NiPdO2 in Pmmm, #47, temperature: 300 | Boltzmann equation in PET-MAD, on a structure that the potential relaxed and DFT didn't | MLIP-predicted mean relative line width of the phonon modes at 300 K from the Peierls-Boltzmann equation: 0.40 % | off-diagonal fraction κOD/κL at 300 K (phonon Boltzmann transport, MLFF): 0.05 % | four-phonon scattering rate normalized to the total rate for heat-carrying phonons at 300 K (BTE with MLP force constants): 5.2 % | phonon mean free path at 50% cumulative lattice thermal conductivity at 300 K (BTE, machine-learning potential): 176.0 nm